DFT results

When nitrogen incorporated on the oxygen sublattice (2-fold site) in VBaO$_3$Cl in Pnma, no. 62 (sublattice concentration 1/24) is calculated with HSE06, the computed widest gap near the Fermi level is 1.974 eV, the computed gap between filled and empty levels is 1.974 eV, the net spin moment of the cell is 1 μB and the largest spin moment on one atom is 0.568 μB.
We ran r2SCAN on YSc2SnN in P4/mmm and found that its field gradient Vzz (Sn) is 6.07 ×10²¹ V/m², its field gradient's asymmetry (Sn) is 0.00, its field gradient Vzz (N) is -0.48 ×10²¹ V/m², its field gradient's asymmetry (N) is 0.00, its quadrupole coupling size (N) is 0.236 MHz and its highest NQR line (N) is 0.177 MHz.
When the barium cadmium oxide BaCdO$_2$ in P4/mmm, no. 123 is calculated with r2SCAN, the shear modulus is 42 GPa and the Young's modulus is 109 GPa.
We ran r2SCAN on the zinc hafnium nitride ZnHfN in Pmma, no. 51 and found that its density is 11.46 g/cm³, its energy above competing phases is 64 meV/atom, its cohesive energy is 5.42 eV/atom and its states at Fermi level is 0.28 per eV per atom.
When CuSbSe$_3$ in Cmc2$_1$, no. 36 is calculated with r2SCAN+rVV10, the colour CIELAB (L*) is 60, the colour CIELAB (a*) is 10, the colour CIELAB (b*) is -5 and the colour CIELAB (C*) is 11.
When SnVSe$_3$Te in Cm, no. 8 is calculated with rev-vdW-DF2, the energy of formation is -0.39 eV per atom.
We ran HSE06+D3 on AlSeCl in Pmmn and found that its volume is 22.0 Å³ per atom.
We ran r2SCAN+U on Fe3TiO6 in P1 and found that its rms displacement along one axis at 0 K (Fe) is 0.040 Å, its rms displacement along one axis at 0 K (Ti) is 0.039 Å and its rms displacement along one axis at 0 K (O) is 0.054 Å.